Compound & Space group & Theory & Result \\
\hline
Ti-Zn-Cu-Ga compound Ti3ZnCu2Ga6 & #12 & PBEsol & conventional cell volume 341.0 Å³; number of formula units Z 2 \\
Nb10ReNi & I4/mmm & MACE-MPA-0 (machine-learned potential) & conventional cell volume 415.8 Å³; number of atoms in the cell 24; volume per atom 17.32 Å³ \\
Sn4S5TeSe2 & #8 & LDA & unit cell volume 588.3 Å³; number of atoms in the cell 24 \\
Rb3Ce3GeS8 & R-3m & r²SCAN+rVV10 & unit-cell volume (hexagonal axes, Z = 3) 1325 Å³ \\
C2GeSi5 & #156 & PBEsol & unit cell volume 115.8 Å³; number of formula units Z 1 \\
ruthenium germanide Ru3Ge & #123 & r2SCAN & unit cell volume (Z = 1) 54.28 Å³ \\
Mg4ZnO5 & R-3m & PBE & cell volume V (hexagonal axes) 291.9 Å³; number of formula units Z 3 \\
gallium scandium oxide GaScO3 & #161 & PBE & unit-cell volume (hexagonal axes) 328.5 Å³; number of formula units Z 6; volume per atom 10.95 Å³ \\